First-principles data

GaNa2BO4 in P2_1/c
functional: DFT-r2SCAN
density: 3.74 g cm⁻³
cohesive energy of the solid: 5.01 eV/atom

TiCd2Te4 in I-4
functional: r2SCAN+rVV10
density: 5.50 g cm⁻³
energy relative to competing phases: 154 meV per atom
cohesive energy of the solid: 3.01 eV/atom

amorphous Hf76La14Al10 oxide
functional: r2SCAN+rVV10
remark: a learned potential made the glass
density: 8.511 g cm⁻³
modulus of elasticity: 143.409 GPa
avg. CN of cations: 6.328
mean bond length ⟨d⟩: 2.151 Å
energy of formation from the elements: -3.706 eV/atom

Co4Bi2O9 in Pbam
functional: r2SCAN+U
density: 7.15 g cm⁻³
energy relative to competing phases: 61 meV per atom

a-Si-Mg-O (cation ratio Si:Mg = 65:35)
functional: a learned potential
density: 2.453 g cm⁻³
atomic density (N): 73.641 atoms/nm³
cation coordination number (average): 4.219

SrCa7Sc16Se32 in C2/m
functional: HSEsol
density: 4.30 g cm⁻³
energy relative to competing phases: 14 meV per atom

a-Al-B-Si-O (cation ratio Al:B:Si = 53:40:7)
functional: r2SCAN+rVV10
remark: a learned potential made the glass
density: 2.55 g cm⁻³

a-(Hf0.77Si0.23)O2
functional: r2SCAN+rVV10
remark: a learned potential made the glass
density: 7.714 g cm⁻³
modulus of elasticity: 121.414 GPa
avg. CN of cations: 5.833
mean bond length ⟨d⟩: 2.036 Å
energy of formation from the elements: -3.526 eV/atom

Hf2SbO2 in I4/mmm
functional: DFT-r2SCAN
density: 11.04 g cm⁻³
energy relative to competing phases: 107 meV per atom
cohesive energy of the solid: 6.61 eV/atom
DOS at EF: 0.26 per eV per atom

Rh5AuSe8 in F-43m
functional: DFT-r2SCAN
remark: elastically unstable
density: 7.86 g cm⁻³

Pt2Ni in Immm
functional: DFT-r2SCAN
density: 17.78 g cm⁻³
energy relative to competing phases: 55 meV per atom
cohesive energy of the solid: 5.41 eV/atom
DOS at EF: 1.03 per eV per atom

Hf3Cd3AgF20 in P6_3/m
functional: DFT-r2SCAN
density: 5.61 g cm⁻³

Ti2Ca3O7 in Cmcm
functional: DFT-r2SCAN
density: 3.82 g cm⁻³
lab value: Ti2Ca3O7 (Cmc21): density = 3.75 g/cm³ (annealed at 1200 C)

wolframite-type nickel tungsten oxide
functional: r2SCAN+U+rVV10
density: 7.99 g cm⁻³
energy relative to competing phases: -73 meV per atom

Pd3Zr5 in Pmmm
functional: DFT-r2SCAN
density: 8.16 g cm⁻³

Tb2CBr2 in R-3m
functional: r2SCAN+D4
density: 6.73 g cm⁻³
energy relative to competing phases: -13 meV per atom

Ni4ZrGe2 in P4_2/mnm
functional: DFT-r2SCAN
density: 8.49 g cm⁻³
energy relative to competing phases: 31 meV per atom
cohesive energy of the solid: 5.05 eV/atom
DOS at EF: 0.74 per eV per atom

a-Hf-Al-Sc-O (cation ratio Hf:Al:Sc = 66:25:9)
functional: r2SCAN+rVV10
remark: a learned potential made the glass
density: 7.721 g cm⁻³
modulus of elasticity: 148 GPa
avg. CN of cations: 5.92
mean bond length ⟨d⟩: 2.047 Å
energy of formation from the elements: -3.61 eV/atom

dirubidium molybdate in Pnma
functional: DFT-r2SCAN
density: 3.84 g cm⁻³
lab value: density = 3.831 g/cm³ (II, orthorhombic, Pmcn setting, X-ray powder diffraction)

amorphous tin-germanium-selenium (5 at.% Sn, 19 at.% Ge and 76 at.% Se)
functional: r2SCAN+rVV10
remark: a learned potential made the glass
density: 4.269 g cm⁻³
modulus of elasticity: 13.470 GPa
mean coordination number ⟨r⟩: 2.493
mean bond length ⟨d⟩: 2.406 Å
energy of formation from the elements: -0.143 eV/atom

Pd3W in P4/mmm
functional: DFT-r2SCAN
density: 13.85 g cm⁻³
nearest-neighbor distance averaged over all atoms: 2.740 Å
cell length a: 2.764 Å
c-axis lattice parameter: 7.898 Å
⟨d⟩ from the Pd site to its 12 NNs: 2.784 Å

a-Hf-Al-La-O (cation ratio Hf:Al:La = 67:18:15)
functional: r2SCAN+rVV10
remark: a learned potential made the glass
density: 8.00 g cm⁻³

a-Zn-Al-O (cation ratio Zn:Al = 62:38)
functional: r2SCAN+rVV10
remark: a learned potential made the glass
density: 4.41 g cm⁻³

CoReNb in Imma
functional: DFT-r2SCAN
density: 12.71 g cm⁻³
energy relative to competing phases: 88 meV per atom
cohesive energy of the solid: 6.38 eV/atom
DOS at EF: 0.51 per eV per atom

Zn3Se2S in Cmc2_1
functional: r2SCAN+rVV10
density: 5.00 g cm⁻³
energy relative to competing phases: 8 meV per atom
cohesive energy of the solid: 3.12 eV/atom

TiZr2N4 in C2/m
functional: DFT-r2SCAN
density: 5.97 g cm⁻³
energy relative to competing phases: 61 meV per atom
cohesive energy of the solid: 6.74 eV/atom
DOS at EF: 0.04 per eV per atom

Cu3BiCs2F11 in Cm
functional: r2SCAN+U
density: 4.97 g cm⁻³
energy relative to competing phases: 35 meV per atom

Ni2Ru3 in R-3m
functional: DFT-r2SCAN
density: 11.17 g cm⁻³
nearest-neighbor distance averaged over all atoms: 2.575 Å
cell length a: 2.626 Å
c-axis lattice parameter: 31.41 Å
⟨d⟩ from the Ru site to its 12 NNs: 2.608 Å

In4SiGe3O14 in P1
functional: DFT-HSE06
density: 5.560 g cm⁻³
nearest-neighbor distance averaged over all atoms: 1.779 Å
cell length a: 4.895 Å
cell parameter along the b axis: 5.464 Å
c-axis lattice parameter: 10.45 Å
mean bond length at the Si site for 4-fold coordination: 1.633 Å

Ru2ZrO5 in Cmcm
functional: DFT-r2SCAN
density: 6.25 g cm⁻³
energy relative to competing phases: 284 meV per atom
cohesive energy of the solid: 5.85 eV/atom
DOS at EF: 0.24 per eV per atom

CuSbTe in C2/c
functional: DFT-r2SCAN
density: 6.759 g cm⁻³
nearest-neighbor distance averaged over all atoms: 2.599 Å
interaxial angle β in the conventional cell: 107.6 °
⟨d⟩ from the Cu site to its 6 NNs: 2.796 Å

IrFe3 in P4/mmm
functional: OFR2
density: 12.04 g cm⁻³
DOS at EF: 0.57 per eV per atom